Calculations on tetragonal BiLa4Te7 in P-4m2, #115 with r2SCAN+rVV10 yield an average Bader charge of La of 1.69 e, an average Bader charge of Bi of -0.31 e and an average Bader charge of Te of -0.92 e.
Calculations on rhombohedral Zn2HgBeS4 in R3m, #160 with PBEsol (remark: doubtful) yield a static k value of 11.4.
Calculations on rhombohedral AlAg2KF6 in R-3, #148 with r2SCAN yield a K 3p orbital occupancy per atom of 6.0, an occupied K 3p band centre relative to the VBM of -10.99 eV, an Ag 4d orbital occupancy per atom of 10, an occupied Ag 4d band centre relative to the VBM of -0.45 eV, an Al 3p orbital occupancy per atom of 0.5 and an occupied Al 3p band centre relative to the VBM of -4.63 eV.
With r2SCAN+rVV10, we obtain for ScBr4 in C2/m a convex hull distance ΔE_hull of 54 meV/atom, a cohesive energy of 3.54 eV/atom and a calculated density of 3.39 g/cm³.
Calculations on CaYC4 in Cmmm (+3% uniaxial strain along [001], other dimensions held) with HSE06 yield a lowest Γ-point phonon frequency excluding acoustic modes (imaginary reported as negative) of 97.56 1/cm.
Calculations on a CaGa4O7(100)/NiO(100) junction with r2SCAN+rVV10 with HSE06 band edges yield a valence band offset ΔEv (positive if lower in NiO) of -0.75 eV and a conduction band offset ΔEc (positive if lower in NiO) of -0.89 eV.
Calculations on tetragonal Al2CuFe in P4/mmm, #123 with r2SCAN yield an average Bader charge of Fe of -1.65 e, an average Bader charge of Cu of -1.44 e and an average Bader charge of Al of 1.55 e.
Calculations on tetragonal PdIrFe2 in P4/mmm, #123 with r2SCAN yield a shear modulus of elasticity of 92.0 GPa, a Young's modulus E of 240 GPa, a Poisson's ratio of 0.31, a calculated density of 12.6 g/cm³, a bulk modulus B of 206 GPa and a universal elastic anisotropy index of 1.2.